DFT results

r2SCAN meta-GGA predicts that La5RuIr2 in Cm, monoclinic has an ε′(633 nm) of 1.4 and an absorptive part ε_2 of the complex permittivity for 633 nm light of 20.